{"compound": "LaPtAuSn2", "space_group": "P4/nmm", "method": "DFT (r2SCAN)", "energy above hull [meV/atom]": 0.0, "cohesive energy [eV/atom]": 4.78, "states at Fermi level [per eV per atom]": 0.35, "unenhanced Sommerfeld coefficient [mJ/(mol K²)]": 4.05, "density [g/cm³]": 10.9, "formation energy with spin-orbit coupling [eV/atom]": -0.867}
{"compound": "Ru2NbIn", "space_group": "P4/mmm", "method": "DFT (r2SCAN)", "energy above hull [meV/atom]": 38, "cohesive energy [eV/atom]": 5.69, "states at Fermi level [per eV per atom]": 0.35, "unenhanced Sommerfeld coefficient [mJ/(mol K²)]": 3.28, "density [g/cm³]": 10.54}
{"compound": "a-C52H48 (1.716 g/cc)", "method": "r2SCAN+rVV10", "remark": "a learned potential made the glass", "vibrational entropy at 300 K [k_B per atom]": 0.669, "zero-point energy [meV/atom]": 236}
{"compound": "Pd8Ga2Al", "space_group": "C2/m", "method": "DFT (r2SCAN)", "energy above hull [meV/atom]": 44, "cohesive energy [eV/atom]": 4.38, "states at Fermi level [per eV per atom]": 0.36, "unenhanced Sommerfeld coefficient [mJ/(mol K²)]": 9.2, "density [g/cm³]": 10.43}
{"compound": "a-Ge45Te39Se16 (at.%)", "method": "r2SCAN+rVV10", "remark": "a learned potential made the glass", "vibrational entropy at 300 K [k_B per atom]": 5.30, "zero-point energy [meV/atom]": 22.5}
{"compound": "Ni3N2", "space_group": "R-3c", "method": "PBEsol+DMFT", "electronic heat capacity coefficient γ [mJ/(mol K²)]": 20.065}
{"compound": "A15 Mo3Al", "space_group": "Pm-3n", "method": "PBEsol+DMFT", "electronic heat capacity coefficient γ [mJ/(mol K²)]": 4.452}
{"compound": "NbO (niobium(II) oxide)", "space_group": "P-6m2", "method": "PBEsol+DMFT", "electronic heat capacity coefficient γ [mJ/(mol K²)]": 2.612, "observed": "NbO (ordered defect NaCl, Pm-3m): Sommerfeld coefficient = 2.48 mJ/(mol K²)"}